crystal	symmetry	system	method	result
Mg2HgPb	Fm-3m	-	PBEsol	min. optical phonon freq. at Γ (imag. as negative) 55.33 cm-1
Hf<sub>2</sub>WAl<sub>3</sub>	No. 166	-1.5% [0001] uniaxial strain	r2SCAN	min. optical phonon freq. at Γ (imag. as negative) 104.7 cm-1
Al2PSb	R3m	-	vdW-DF2	min. optical phonon freq. at Γ (imag. as negative) 46.49 cm-1
AuAlTe<sub>2</sub>	No. 122	lattice parameters set to AuGaTe<sub>2</sub> values	MACE-MPA-0 (machine-learned potential)	min. optical phonon freq. at Γ (imag. as negative) 18.32 cm-1
ScYN<sub>2</sub>	No. 99	-	PBEsol	min. optical phonon freq. at Γ (imag. as negative) 71.86 cm-1
ScAl<sub>2</sub>N<sub>3</sub>	No. 119	at p = 5 GPa	r2SCAN	min. optical phonon freq. at Γ (imag. as negative) 214.6 cm-1; direction-averaged lattice contribution to the thermal conductivity at 300 K 102.8 W/(m·K); in-plane (⊥ c) lattice thermal conductivity at 300 K 129.3 W/(m·K); average lattice thermal conductivity of the isotopically pure crystal at 300 K 102.8 W/(m·K)
Cs<sub>2</sub>VI<sub>3</sub>F	No. 71	+3% [010] uniaxial strain	PBEsol	min. optical phonon freq. at Γ (imag. as negative) 24.96 cm-1
Cs3TaO2S2	Imm2	on the lattice of Cs3VO2S2	PBEsol	min. optical phonon freq. at Γ (imag. as negative) -45.02 cm-1; average electronic part of the relative permittivity 3.261; polarization-averaged long-wavelength refractive index 1.806
Ca<sub>2</sub>PdAu	No. 225	(110) biaxial strain, ε = -0.5%	PBEsol	min. optical phonon freq. at Γ (imag. as negative) 55.83 cm-1
MgAgAs-type TiPtGe	-	+2% strain along [001], no Poisson relaxation	LDA	min. optical phonon freq. at Γ (imag. as negative) 192.9 cm-1
NaAuBaSe<sub>2</sub>	No. 13	-	r2SCAN	min. optical phonon freq. at Γ (imag. as negative) 39.73 cm-1; average electronic part of the relative permittivity 5.076; polarization-averaged long-wavelength refractive index 2.253
LiInSi2O6	C222	-	MACE-MPA-0+D3(BJ) (machine-learned potential)	min. optical phonon freq. at Γ (imag. as negative) 18.76 cm-1